Calculated properties

ordered Hf₀.₅Zr₀.₅S₂ (C2/c), neutral interstitial S (Sᵢ), 36-atom supercell, referenced to the pure elements
functional: r2SCAN+D3(BJ)-ATM
remark: doubtful: it includes the strain energy of another functional's geometry
defect formation enthalpy ΔH_f: 1.27 eV

fluorite-type PtGa2 (Fm-3m)
functional: DFT (r2SCAN)
Re ε_r at 633 nm wavelength: -15
imaginary relative permittivity (2nk) at 633 nm: 5.7